Calculated properties

- orthorhombic MoNiAl (Imma, no. 74): r2SCAN+rVV10 density of states within about 0.2 eV of the Fermi energy 0.530 states/eV per atom
- tetragonal CeMn4Al8 (I4/mmm, no. 139): DFT (r2SCAN) ρ × λ (worst axis) 36.0 ×10⁻¹⁶ Ω m²
- Bi2Te3 (0001) [R-3m] on top of ZnTe (111)B [F-43m]: r2SCAN+rVV10 work per unit area to separate the interface into two free surfaces 0.320 J/m^2, smallest cross-interface atomic separation 2.72 Å
- tetragonal Ta2Nb3Mo2 (I4mm, no. 107), (1 1 0) surface: DFT (r2SCAN) work function φ 4.6 eV
- orthorhombic Sr2Au3Sn (Imm2, no. 44): DFT (r2SCAN) ε_1 at 633 nm -4.3, imaginary dielectric function ε_2(633 nm) 9.6
- Sc2Nb4Si3C3 (C2/c): DFT (r2SCAN) principal component of the electric field gradient at the scandium site 0.64 ×10²¹ V/m², electric field gradient asymmetry η at the scandium nucleus 0.26, abs(C_Q) for Sc 3.41 MHz, frequency of the uppermost Sc NQR line 0.726 MHz
- Li2HPO3·H2O (P21/c), H vacancy, site 4e at 0.08 0.74 0.25: hybrid DFT (HSE06) (+1/0) CTL above the VBM 1.24 eV, (+1/0) CTL below the CBM 6.67 eV, (0/−1) CTL above the VBM 2.36 eV, (0/−1) CTL below the CBM 5.55 eV
- trigonal SrPuIrO6 (P-31c, no. 163): DFT (r2SCAN) E_above_hull 99 meV atom⁻¹, cohesive energy 5.48 eV/atom, density ρ 7.55 g/cm³, DFT+SOC formation energy -2.278 eV/atom